Computed values

At the r²SCAN level, BeK2SiTeSe3 (P1) (remark: doubtful: it includes the strain energy of another functional's geometry) shows an E$_{form}$ of -0.94 eV/atom.
According to r²SCAN+rVV10, tetragonal Ba$_{2}$SnO$_{4}$ (001) on a cubic BaZrO$_{3}$ (100) substrate has a W$_{sep}$ of 2.67 J/m^2, a minimum distance across the interface d$_{min}$ of 2.09 angstrom and a dipole potential step across the interface of -1.56 eV.
According to rVV10, hexagonal Fe$_{3}$SiTe$_{2}$ (P6$_{3}$/mmc) has a K$_{0}$ of 49 GPa.
At the r²SCAN level, Sc12Co6Si (Im-3) shows a partial DOS of Sc 3d states at E$_{F}$ per eV and Sc atom of 0.40, a partial DOS of Co 3d states at E$_{F}$ per eV and Co atom of 0.28 and a partial DOS of Si 3p states at E$_{F}$ per eV and Si atom of 0.087.
According to r²SCAN, tetragonal intermetallic Ba$_{2}$AgGa$_{4}$Sn$_{3}$ (P$\bar{4}$m2) has a Drude plasma frequency of 3.56 eV, an rms electron group velocity at E$_{F}$ of 5.36 ×10⁵ m/s, a product of electrical resistivity ρ and carrier mean free path λ of 25.1 ×10⁻¹⁶ Ω m², a minimum plasma frequency of 1.59 eV, a max. plasma freq. of 4.21 eV and a ρ × λ (best axis) of 19.1 ×10⁻¹⁶ Ω m².
At the r²SCAN level, monoclinic Sr$_{2}$PtCmO$_{6}$ (P2$_{1}$/c) shows an E$_{form}$ of -2.40 eV/atom.
At the r²SCAN level, Hf3Ge2P (Immm) shows a lightness in the CIE L*a*b* color space of 74, an a* value of 0.00, a CIELAB b* of -3 and a CIELAB chroma C* of 3.
At the r²SCAN+rVV10 level, orthorhombic Sr$_{3}$TaAs$_{3}$O (Pnma) (T/K = 600) shows a phonon frequency below which 50% of the heat is carried for a grain size of 100 nm of 46 cm^-1 and a phonon frequency below which 90% of the heat is carried for a grain size of 100 nm of 93 cm^-1.